Calculated properties

compound	symmetry	functional	shear modulus G [GPa]	modulus of elasticity [GPa]	negative ratio of transverse to axial strain	theoretical density [g cm⁻³]	bulk modulus [GPa]	elastic anisotropy index Aᵁ
Sn2Pt2ZrSc	R3m	r²SCAN	52.0	138	0.32	9.76	131	0.01
Ba2LaTi2O7	I4/mmm	r²SCAN+U	67.7	174	0.29	6.12	136	0.36